Calculated properties

Q: What does PBE+D3(BJ) give for a 2D form of ordered Sn0.5Ge0.5S2 in #10 (3-layer-thick film)?
A: The cleavage energy is 0.35 J/m².

Q: What does LDA give for a 2D form of FeS (iron sulfide) in #129 (4-layer-thick film) (remark: doubtful)?
A: The cleavage energy is 0.29 J/m².